Calculated properties

We ran DFT-r2SCAN on Sr2MgAlIn2 [Cm, no. 8] ([010] axis strained uniaxially by +1.5%) and found that its lowest ω_opt(Γ) (< 0 if imaginary) is 65.32 cm^-1.